Simulation summary

TiNi<sub>6</sub>Cd in P4/mmm
functional: DFT (PBEsol)
net spin moment: 0.13 μB per atom